{"formula": "cubic antiperovskite Mg3NSb", "xc": "r²SCAN", "lowest zone-centre optic mode frequency (negative when imaginary) [cm-1]": 156.0, "isotropically averaged linear thermal expansion coefficient (TEC) at 300 K [ppm/°C]": 13.25, "thermodynamic Grüneisen parameter γth at 300 K": 1.591, "constant-pressure heat capacity at 300 K [J/(mol K)]": 109.75, "S(298.15 K) [J/(mol K)]": 122.80}